r2SCAN+rVV10 predicts that Nb3TeCl7 in P-3m1 has a ratio of bulk modulus to shear modulus of 1.77, a longitudinal sound velocity vL of 3.58 km s⁻¹, a shear-wave speed cs of 2.03 km s⁻¹, an average acoustic velocity of 2.26 km s⁻¹, a Debye temperature θD of 235 K and a minimum lattice contribution to the thermal conductivity of 0.52 W/m·K.

Experiment gives MoO3 (Pnma) a Debye temperature of 340 K (calorimetric, specific heat). r2SCAN predicts that molybdic anhydride (MoO3) in R3c has a ratio of bulk modulus to shear modulus of 1.34, a longitudinal sound velocity vL of 3.91 km s⁻¹, a shear-wave speed cs of 2.39 km s⁻¹, an average acoustic velocity of 2.64 km s⁻¹, a Debye temperature θD of 330 K and a minimum lattice contribution to the thermal conductivity of 0.85 W/m·K.